Simulation summary

Nb4Fe2N (space group Fd-3m)
functional: r2SCAN
remark: metallic, and in good metals electrons carry most of the heat
bulk-to-shear modulus ratio: 1.92
P-wave velocity V_P: 6.57 km s⁻¹
transverse sound velocity: 3.64 km s⁻¹
mean sound speed: 4.06 km s⁻¹
Debye characteristic temperature: 498 K
minimum lattice thermal conductivity: 1.3 W/(m·K)

monoclinic Ti₄NbIr (space group C2/m)
functional: r2SCAN
remark: metallic, and in good metals electrons carry most of the heat
bulk-to-shear modulus ratio: 2.55
P-wave velocity V_P: 5.41 km s⁻¹
transverse sound velocity: 2.75 km s⁻¹
mean sound speed: 3.08 km s⁻¹
Debye characteristic temperature: 361 K
minimum lattice thermal conductivity: 0.94 W/(m·K)

orthorhombic Hf₆Zr₃N (space group Cmc2₁)
functional: r2SCAN
remark: metallic, and in good metals electrons carry most of the heat
bulk-to-shear modulus ratio: 1.74
P-wave velocity V_P: 4.36 km s⁻¹
transverse sound velocity: 2.49 km s⁻¹
mean sound speed: 2.76 km s⁻¹
Debye characteristic temperature: 299 K
minimum lattice thermal conductivity: 0.69 W/(m·K)

tetragonal La₂Pd₃AuAl₄ (space group P4̄m2)
functional: r2SCAN
remark: metallic, and in good metals electrons carry most of the heat
bulk-to-shear modulus ratio: 5.02
P-wave velocity V_P: 4.18 km s⁻¹
transverse sound velocity: 1.66 km s⁻¹
mean sound speed: 1.88 km s⁻¹
Debye characteristic temperature: 206 K
minimum lattice thermal conductivity: 0.57 W/(m·K)